Computed values

Q: What does r2SCAN+rVV10 give for La<sub>2</sub>OSe<sub>2</sub> (Pnma) (at 300 kelvin)?
A: The percentage ratio of third-order to harmonic forces under classical thermal sampling is 16, the Γ<sub>4ph</sub> as a percentage of Γ<sub>total</sub> for heat-carrying phonons is 6 and the percentage of lattice thermal conductivity from wave-like tunnelling is 7.

Task: estimate the r2SCAN+rVV10 result for AgInTe<sub>2</sub> (P-4m2) (at 300 kelvin).
Answer: percentage ratio of third-order to harmonic forces under classical thermal sampling 23, Γ<sub>4ph</sub> as a percentage of Γ<sub>total</sub> for heat-carrying phonons 37 and percentage of lattice thermal conductivity from wave-like tunnelling 3